First-principles data

compound	symmetry	method	result
rhombohedral TiNb5Ge3	R3	r²SCAN	volume of the conventional unit cell (hexagonal axes, 27 atoms) 490.8 Å³
K4AuBr2Cl	P2/m	LDA	conventional cell volume 252.0 Å³; number of formula units Z 1
hexagonal HoGaAl	P-6m2	r²SCAN	unit-cell volume 60.30 Å³; number of formula units Z 1
CsCl-type PbSe	-	rVV10	unit cell volume (2 atoms) 54.39 Å³
rhombohedral NaInSe2	R-3m	r2SCAN+rVV10	conventional cell volume (hexagonal axes, Z = 3) 283.9 Å³
hexagonal Mn2Ni3Ga	P63/mmc	r²SCAN	cell volume V 150.0 Å³; number of formula units Z 2; volume per atom 12.50 Å³
SC16 AlAs	-	PBEsol+D3(BJ)	cell volume (Z = 8) 324.3 Å³
dolomite-type MgCdC2O6	R-3	MACE-MPA-0 (machine-learned potential)	unit cell volume (hexagonal axes) 322.2 Å³; number of formula units Z 3
monoclinic Tb2NiSi2	C2/m	r²SCAN	cell volume V (20 atoms) 380.6 Å³
C8H4N2O2	P21/c	rVV10	cell volume V (Z = 2) 335.7 Å³
ThCr2Si2-type BaRu2As2	-	GGA-PBE	unit-cell volume 216.9 Å³; number of atoms in the cell 10
Ti3Al4	P-6m2	r²SCAN	volume of the unit cell (7 atoms) 112.3 Å³
cubic Ba2FeI6	Fm-3m	PET-MAD-S 1.6 (machine-learned potential)	unit cell volume 1298 Å³; number of atoms in the cell 36
cubic Ca2U2O7	Fd-3m	r²SCAN	unit cell volume (Z = 8) 1336 Å³; volume per atom 15.18 Å³
orthorhombic BaCaSn2O6	Amm2	rigid-ion Morse (force field)	unit cell volume 270.0 Å³; number of formula units Z 2
cubic CaAg5	F-43m	r2SCAN-L	unit-cell volume 487.3 Å³; number of formula units Z 4
Na2GdI5	C2/m	r2SCAN+rVV10	volume of the conventional unit cell (Z = 2) 618.6 Å³; volume per atom 38.66 Å³
orthorhombic WAlB	Cmcm	r²SCAN	unit cell volume 138.4 Å³; number of atoms in the cell 12
wurtzite InSb	-	r2SCAN+rVV10	cell volume 138.6 Å³; number of atoms in the cell 4
alpha-Zr	P63/mmc	vdW-DF2	unit cell volume 49.27 Å³; number of atoms in the cell 2
V6CoRh	Pm-3	r²SCAN	unit cell volume (8 atoms) 102.9 Å³; volume per atom 12.86 Å³
Ta3In	P4/mmm	r²SCAN	cell volume V 74.81 Å³; number of formula units Z 1; volume per atom 18.70 Å³
HfZrO4	P2/c	r²SCAN	cell volume (12 atoms) 170.2 Å³; volume per atom 14.18 Å³
monoclinic La2PdH3O2	C2/m	r²SCAN	unit-cell volume 435.2 Å³; number of formula units Z 4